Computed values

With DFT-PBEsol, we obtain for MgCd2Zn3Te6 (P3m1) a single-crystal elastic constant C13 of 28.42 GPa, a single-crystal elastic constant C33 of 79.11 GPa, a single-crystal elastic constant C44 of 14.16 GPa, a Poisson's ratio (Voigt–Reuss–Hill average) of 0.328, a polycrystalline longitudinal sound velocity of 3.498 km s⁻¹ and a v_t (polycrystal) of 1.768 km s⁻¹.

With DFT-r2SCAN, we obtain for Nb3AsN (Cmcm) an atomic volume of 14.6 Å^3/atom.

Calculations on Hf4Co2Zn5 (P2/m) with DFT-r2SCAN yield a Bader volume averaged over Hf sites of 15.1 Å^3, a Bader volume averaged over Co sites of 15.7 Å^3 and a Bader volume averaged over Zn sites of 18.1 Å^3.

Calculations on AlCl2I (C2/m) with DFT (LDA) (remark: doubtful: it relaxed to a cell whose proportions differ from the given one's by over 8%) yield an atomic volume of 30.4 Å^3/atom.

Calculations on IrZn (C2/m) (no spin) with DFT-r2SCAN yield an atomic volume of 13.9 Å^3/atom.

Calculations on Y5NiRh4 (P4/mmm) with DFT-r2SCAN yield an electric field gradient V_zz at Ni of 0.25 ×10²¹ V/m², a quadrupole asymmetry parameter for nickel of 0.00, a Ni NQCC (absolute value) of 0.983 MHz and a highest ν_NQR(Ni) of 0.492 MHz.

With DFT-r2SCAN, we obtain for a (11-20)-oriented YScPd2Ga2 surface (P-3m1) (8.8 Å film) a workfunction of 4.12 eV.

Calculations on substitutional Mn on the Zn site in tetragonal Sr2ZnMoO6 with DFT-HSE06 yield an ε(3+/4+) − E_v of 0.28 eV, an E_c − ε(3+/4+) of 3.36 eV, an ε(2+/3+) − E_v of 0.55 eV, an E_c − ε(2+/3+) of 3.09 eV, an ε(1+/2+) − E_v of 2.30 eV and an E_c − ε(1+/2+) of 1.35 eV.

With DFT-r2SCAN, we obtain for La3Ag3In8 (Immm) an interband contribution to ε_2 at 0.5 eV of 50, an interband contribution to ε_2 at 0.75 eV of 47, an interband contribution to ε_2 at 1 eV of 47, an interband contribution to ε_2 at 1.25 eV of 42, an interband contribution to ε_2 at 1.5 eV of 39 and an interband contribution to ε_2 at 2 eV of 25.

Calculations on hexagonal delafossite ScCuO2 (at 7.5 GPa) with DFT-r2SCAN yield a lowest optical phonon frequency at Γ (imaginary shown as negative) of 35.39 cm⁻¹, a mean κ_lat (T = 300 K) of 20.82 W m-1 K-1, an in-plane (⊥ c) lattice thermal conductivity at room temperature of 19.62 W m-1 K-1, a κ_L,c(300 K) of 23.20 W m-1 K-1 and a directionally averaged lattice thermal conductivity at room temperature without isotope scattering of 21.18 W m-1 K-1.

With DFT-r2SCAN, we obtain for ZnTiSb2O6 (P1) an electric field gradient V_zz at Zn of -4.07 ×10²¹ V/m², a quadrupole asymmetry parameter for zinc of 0.56, a Zn NQCC (absolute value) of 12.0 MHz, a highest ν_NQR(Zn) of 3.41 MHz, an electric field gradient V_zz at Ti of 3.85 ×10²¹ V/m² and a quadrupole asymmetry parameter for titanium of 0.81.

With DFT-r2SCAN, we obtain for Sr2YNpO6 (P2_1/c) a nearest-neighbour bond length d(Np–O) of 2.13 Å, a nearest-neighbour bond length d(Y–O) of 2.26 Å and a nearest-neighbour bond length d(Sr–O) of 2.49 Å.

Calculations on a (001)-oriented AgMnSnS4 surface (Imma) (outermost layer 2 S, subsurface 2 Sn and, on the other side, outermost layer Ag, subsurface 2 S) with DFT-r2SCAN yield an average surface formation energy of 0.38 J m⁻² and a mean tensile surface stress averaged over in-plane directions of 0.6 N/m.

Calculations on HfTa2Rh5 (Pbam) with DFT-r2SCAN yield a Hf 5d orbital occupancy per atom of 2.9, a hafnium 5d band centre (filled states only, Fermi level at zero) of -3.32 eV, a Ta 5d orbital occupancy per atom of 3.7, a tantalum 5d band centre (filled states only, Fermi level at zero) of -3.56 eV, a Rh 4d orbital occupancy per atom of 8.2 and a rhodium 4d band centre (filled states only, Fermi level at zero) of -3.35 eV.

With DFT-r2SCAN, we obtain for CrFeIr2 (P4/mmm) a Bader volume averaged over Cr sites of 9.6 Å^3, a Bader volume averaged over Fe sites of 9.4 Å^3 and a Bader volume averaged over Ir sites of 17.4 Å^3.

Calculations on RbRaF6 (Pm-3) (-2% uniaxial strain along [001]) with DFT-PBEsol yield an electronic density of states near the Fermi level (within about 0.2 eV) of 1.355 states/eV per atom, an E_strain of 0.603 meV atom⁻¹ and a σ (uniaxial, tension positive) of -0.613 GPa.

Calculations on potassium hexafluorophosphate (KPF6) (R-3) with DFT-PBEsol (remark: doubtful: two programs disagree under PBEsol) yield an ε_s of 6.9.

With DFT-HSE06, we obtain for MgZnCd5Te7 (Cm) (at 4 GPa) a computed smallest valence-to-conduction band gap at the same k-point of 2.070 eV.

With r²SCAN+U, we obtain for MnSc2SnO6 (R3) a √⟨u_c²⟩ of Mn at 298 K of 0.085 Å, a root mean square atomic displacement (Mn, ⊥ c, 298 K) of 0.074 Å, a √⟨u_c²⟩ of Sc at 298 K of 0.068 Å, a root mean square atomic displacement (Sc, ⊥ c, 298 K) of 0.065 Å, a √⟨u_c²⟩ of Sn at 298 K of 0.062 Å and a root mean square atomic displacement (Sn, ⊥ c, 298 K) of 0.058 Å.

Calculations on Y3Rh5B2 (P4/mbm) with DFT-r2SCAN yield an electric field gradient V_zz at B of 0.32 ×10²¹ V/m², a quadrupole asymmetry parameter for boron of 0.66, a B NQCC (absolute value) of 0.312 MHz and a highest ν_NQR(B) of 0.167 MHz.

Calculations on a randomly substituted solid solution of Sr0.875Ca0.125V4O9 (P4/n) with r²SCAN+U yield a mean abs. μ_spin in V spheres of 0.70 μ_B.

Calculations on Zn2PN3 (Cmc2_1) with Boltzmann equation in r²SCAN yield a r2SCAN BTE coherent share of κ_lat at room temperature of 0.64 %, a κ_ph anisotropy ratio (max/min, 300 K, r2SCAN-BTE) of 1.26, a lowest principal lattice thermal conductivity at room temperature from the phonon Boltzmann equation with r2SCAN force constants of 26.75 W m-1 K-1, an average relative linewidth ⟨Γ/ω⟩ at room temperature from the r2SCAN phonon Boltzmann equation of 1.06 % and an average lattice thermal conductivity at room temperature from the Boltzmann transport equation with r2SCAN of 29.96 W m-1 K-1.

With r²SCAN+U, we obtain for NaFe3V3O12 (P1) a B_0 of 91 GPa.

Calculations on a film, in (11-20) orientation, of Zr3O (about 11 Å thick, with Sn for the outermost Zr) with HISS (remark: doubtful: this k-mesh is coarse for a metal) yield a workfunction of 4.94 eV.

With DFT-r2SCAN, we obtain for Sr2CuAu6Si (R-3m) a Sr 4d contribution to N(E_F) in states per eV per Sr atom of 0.42, a Cu 3d contribution to N(E_F) in states per eV per Cu atom of 0.11, an Au 5d contribution to N(E_F) in states per eV per Au atom of 0.071 and a Si 3p contribution to N(E_F) in states per eV per Si atom of 0.40.

With r²SCAN+DMFT at 600 K with a fixed double counting, we obtain for β-molybdenum diboride a spectral weight on magnetic ions normalised to the total at the poorer edge of the DMFT energy gap, assigned 0 if there is no gap or a broad band sets it of 0.00 %.

With DFT-HSE06, we obtain for LiSr2AgO4 (P4/mmm) (-3% uniaxial strain along [001]) a computed smallest valence-to-conduction band gap at the same k-point of 2.393 eV, an E_strain of 6.602 meV atom⁻¹ and a σ (uniaxial, tension positive) of -5.170 GPa.

With DFT-r2SCAN, we obtain for AgScTe2O8 (Cmmm) a computed band-gap energy of 0.00 eV.

Calculations on MoCr2Pt8 (C2/m) with DFT-r2SCAN yield an atomic volume of 15.0 Å^3/atom.

Calculations on Ba2Pd3PtSn4 (P-4m2) with DFT-r2SCAN yield an unscreened intraband plasma energy of 4.37 eV, a lowest principal unscreened plasma frequency of 2.73 eV, a lowest volume plasmon energy E_p of 11.35 eV, a negative of the ratio of the real to the imaginary part of the permittivity at 633 nm of 0.73, an opaque-surface solar absorptance α_sol of 37 % and a T_vis of a 10 nm film of 42 %.

Calculations on electron self-trapping in Ba5SnTe6 (C2/m) with r²SCAN+rVV10 (remark: no self-trapped carrier was found) yield a trapping energy E_trap of 0.00 eV.

Calculations on Mo4Co3Pt3 (P3m1) with DFT-PBEsol yield an electronic density of states near the Fermi level (within about 0.2 eV) of 1.048 states/eV per atom, a spin polarization near the Fermi level of -20.98 % and a maximum atom-resolved spin moment of 1.807 μ_B.